Simulation summary

r2SCAN predicts that the potassium cobalt ruthenium oxide KCo3Ru4O12 (Im-3) has a total spin moment per formula unit of 0.00 μB. PBEsol+SOC predicts that PuPt3 intermetallic (P4/mmm) (remark: not the ground state) has a magnetic moment of 0.00 μB per formula unit.